DFT results

Q: What does r2SCAN give for NaYIrH6 [F-43m]?
A: The mean ΔE for complete H<sub>2</sub> loss is 1.13 eV per molecule and the total releasable H<sub>2</sub> content by weight is 1.95 %.